| crystal | symmetry | system | functional | remark | result | experimental value |
|---|---|---|---|---|---|---|
| amorphous Si83Ca17 oxide | - | - | r2SCAN+rVV10 | a learned potential made the glass | ion-clamped dielectric constant 2.32; relative permittivity εr (static) 5.35 | - |
| trigonal As6O24SSr10 | P-3 | - | r²SCAN | - | E_above_hull 0.0 meV/atom; cohesive energy of the solid 5.12 eV atom⁻¹; calculated density 4.46 g cm⁻³ | - |
| monoclinic C7H6O3S | P21/c | - | r2SCAN+rVV10 | - | average Bader volume of C 8.8 Å^3; average Bader volume of H 5.7 Å^3; average Bader volume of O 15.2 Å^3; average Bader volume of S 23.9 Å^3 | - |
| K2Zn(H2P2O7)2·2H2O | P-1 | O vacancy, site 2i at 0.05 0.21 0.77, in the growth that favours it most | r2SCAN with HSE06 band edges | further charges may be stable | defect formation energy with EF halfway between the VBM and CBM 1.68 eV | - |
| trigonal AgInP2Se6 | P-31c | - | HISS | - | computed band gap 1.92 eV | - |
| Sc2I3 | C2/m | neutral Sc vacancy (4-fold site), 30-atom cell, Sc-rich | r2SCAN+D3(BJ)-ATM | - | defect formation energy 2.43 eV | - |
| rhombohedral Ga2MgS2Se2 | R-3m | antisite magnesium on the gallium sublattice (Mg(Ga)), Δμ at the growth limit of lowest defect ΔHf | r2SCAN+rVV10 with HSE06 band edges | - | defect formation energy with EF halfway between the VBM and CBM 0.57 eV | - |
| β-K2SO4-type thallous selenate | - | - | HSE06 | - | high-frequency dielectric constant 3.60; refractive index 1.90; optical birefringence 0.035; normal-incidence reflectance below the band gap 0.096; electronic part of the polarisability (αel) 14.7 Å³ per formula unit | refractive index 1.949 (orthorhombic, at 589 nm, least principal value) |
| monoclinic Br6CuScTl | C2 | - | r2SCAN+U+rVV10 | - | number of electrons in occupied 6s states per Tl atom 1.9; DOS-weighted average of E − E_VBM over occupied Tl 6s states -3.34 eV; number of electrons in occupied 6p states per Tl atom 0.8; number of electrons in occupied 3d states per Cu atom 9.5; DOS-weighted average of E − E_VBM over occupied Cu 3d states -3.41 eV; number of electrons in occupied 3d states per Sc atom 1.5 | - |
| orthorhombic Ca7N6Sn | Ibam | - | r2SCAN with spin–orbit coupling | - | r2SCAN-calculated gap including spin-orbit effects 1.57 eV | - |
| orthorhombic CuMnPt3(001) surface | Cmcm | 7.7 Å thick | r2SCAN+rVV10 | not the ground state | magnetization M 0.94 μB/atom | - |
| amorphous 62.5ZrO2-25Bi2O3-12.5TiO2 (mol%) | - | - | r2SCAN+rVV10 | a learned potential made the glass; this method failed its lab check; its conductivities tend to be low | Allen–Feldman κ at 100 K 0.359 W/mK; Allen–Feldman κ at 150 K 0.510 W/mK; Allen–Feldman κ at 200 K 0.621 W/mK; Allen–Feldman κ at 250 K 0.697 W/mK; Allen–Feldman κ at 400 K 0.815 W/mK; Allen–Feldman κ at 500 K 0.850 W/mK | - |